Simulation summary

- ordered AlSb0.125As0.875 (F-43m, cubic), p-type carriers: HSE06 + SOC thermopower at 900 K for a doping level of 1e+18 cm⁻³ 640 μV K⁻¹, thermopower at 900 K for a doping level of 1e+19 cm⁻³ 442 μV K⁻¹, thermopower at 900 K for a doping level of 1e+20 cm⁻³ 253 μV K⁻¹, thermopower at 900 K for a doping level of 1e+21 cm⁻³ 103 μV K⁻¹